Q: What does r2SCAN meta-GGA give for SnPtRuMg [Pmmm]?
A: The ΔEf is -0.5 eV atom⁻¹.

Task: estimate the DFT (PBEsol) result for InCa2N [Cmcm].
Answer: resistivity of a square wire of width 8 nm at 300 K 63.3 μΩ·cm

Q: What does r2SCAN meta-GGA give for K2NaCoC6N6 [P2_1/c]?
A: The high-frequency dielectric constant is 2.47, the ε_ionic is 2.91, the RI is 1.57, the optical anisotropy Δn is 0.017, the optical reflectivity at photon energies below Eg is 0.050 and the electronic polarizability is 21.1 Å³ per formula unit.

Q: What does r2SCAN meta-GGA give for Sc3RuAl3Si2 [P-62m]?
A: The ⟨V_Bader⟩(Sc) is 11.3 Å3, the ⟨V_Bader⟩(Ru) is 34.2 Å3, the ⟨V_Bader⟩(Al) is 9.1 Å3 and the ⟨V_Bader⟩(Si) is 29.0 Å3.

Q: What does r2SCAN meta-GGA give for PdWHf2 [P4/mmm]?
A: The C11 is 253 GPa, the C12 is 148 GPa, the C13 is 125 GPa, the C33 is 235 GPa, the C44 is 66.2 GPa and the C66 is 69.2 GPa.

Q: What does r2SCAN meta-GGA give for GaPt3Sr2Ge4 [P-4m2]?
A: The ⟨V_Bader⟩(Sr) is 17.8 Å3, the ⟨V_Bader⟩(Pt) is 24.9 Å3, the ⟨V_Bader⟩(Ga) is 17.4 Å3 and the ⟨V_Bader⟩(Ge) is 17.8 Å3.

Task: estimate the r2SCAN+U+rVV10 result for VCaCs2Br6 [R-3m].
Answer: formation energy relative to the convex hull 21 meV/atom and crystal density 4.16 g/cm^3

Q: What does r2SCAN meta-GGA give for AlTiHf [P6_3/mmc]?
A: The 400–700 nm absorption cross section per volume of a sphere in water in the small-particle limit is 13 μm²/μm³ and the 700–1350 nm absorption cross section per volume of a sphere in water in the small-particle limit is 4.3 μm²/μm³.